Simulation summary

At the HSE06 level, Cu2O(SO4) in I41/amd shows a HSE06 mean altermagnetic band splitting of 0.094 eV.
At the a test of r2SCAN's magnetic order (no splitting calculated) level, BaCu₂O₃ in I4₁/amd (remark: not an altermagnet) shows a HSE06 mean altermagnetic band splitting of 0.000 eV.